Calculated properties

Calculations on AuScGa₂ (#225) with r2SCAN yield a volume of the unit cell of 278.8 Å³, a number of atoms in the cell of 16 and a volume per atom of 17.43 Å³.

Calculations on ordered Sc₀.₇₅Ga₀.₂₅N (#186) with PBE yield a volume of the unit cell of 209.1 Å³, a number of atoms in the cell of 16 and a volume per atom of 13.07 Å³.

Calculations on RbThCuS3 (Cmcm) with r2SCAN yield a volume of the unit cell (Z = 4) of 634.0 Å³.

With N12, we obtain for CuAuI₂ (#115) a volume of the unit cell of 120.7 Å³, a number of atoms in the cell of 4 and a volume per atom of 30.18 Å³.

With r2SCAN, we obtain for Zn₂₀BeS₂₀ (#1) a volume of the unit cell (Z = 1) of 801.6 Å³.

With r2SCAN, we obtain for Sc2MgRh (Fm-3m) a volume of the unit cell of 302.7 Å³ and a number of atoms in the cell of 16.

Calculations on InOBr (#59) with rev-vdW-DF2 yield a volume of the unit cell (Z = 2) of 132.3 Å³ and a volume per atom of 22.05 Å³.

Calculations on CsSi₂₇Sb₃ (#162) with r2SCAN yield a volume of the unit cell (Z = 2) of 1420 Å³ and a volume per atom of 22.90 Å³.

Calculations on Nb₂GaC MAX phase (#194) with HSE12 yield a volume of the unit cell of 113.9 Å³, a number of atoms in the cell of 8 and a volume per atom of 14.23 Å³.

Calculations on Mg2TiO4 (R-3) with r2SCAN yield a volume of the unit cell (hexagonal axes) of 1746 Å³ and a number of atoms in the cell of 126.

With r2SCAN+rVV10, we obtain for TlZnInS3 (P21/m) a volume of the unit cell of 286.4 Å³ and a number of atoms in the cell of 12.

Calculations on Heusler NbCo2Al (Fm-3m) with HSE03 yield a volume of the unit cell of 211.8 Å³ and a number of atoms in the cell of 16.

With r2SCAN+rVV10, we obtain for Y2ZrGeTe6 (Cm) a volume of the unit cell (160 atoms) of 5211 Å³.

With r2SCAN, we obtain for Lu₂CoSi₃ (#191) a volume of the unit cell of 206.8 Å³ and a number of formula units Z of 2.

With r2SCAN, we obtain for Tc₃Sb₄As₃ (#229) a volume of the unit cell (Z = 4) of 784.0 Å³.

With PET-OMat-S (machine-learned potential), we obtain for CaNiSnGe₂ (#107) a volume of the unit cell of 205.2 Å³, a number of formula units Z of 2 and a volume per atom of 20.52 Å³.